r²SCAN gives Ti3TaSn2 [Cmmm, #65] a calculated SOC-corrected band gap of 0.00 eV.
r2SCANh gives NaAg15Ga16Te8S24 [P1, #1] a calculated SOC-corrected band gap of 2.01 eV, a density of 5.00 g/cm³ and an energy above the convex hull of competing phases of 28 meV atom⁻¹.
HSE gives a randomly substituted solid solution of Ba2Sn0.111Zr0.889O4 [I4/mmm, #139] a calculated SOC-corrected band gap of 4.82 eV and a calculated minimum direct band gap of 5.08 eV.
r²SCAN predicts that La3Rh2Pt7 [R-3m, #166] has a calculated SOC-corrected band gap of 0.00 eV.